Calculated properties

Q: What does PET-MAD-S 1.6+D3(BJ) (machine-learned potential) give for C₁₄H₄Cl₆N₄ [P-1]?
A: The B_0 is 11 GPa.

Q: What does GAM give for In₅Sb₃Te₃ [Pmm2]?
A: The B_0 is 21 GPa.

Task: estimate the PET-MAD-S 1.6+D3(BJ) (machine-learned potential) result for Zn₂Cd₂SSeTe₂ [C2] ((1+1) SL).
Answer: B_0 52 GPa

Q: What does r²SCAN give for α-CuAlCl₄?
A: The B_0 is 15 GPa.